Compound; Symmetry; Functional; Unit cell volume [Å³]; Number of formula units Z
cesium silver chromium telluride CsAgCrTe₂; #66; r²SCAN; 649.6; 4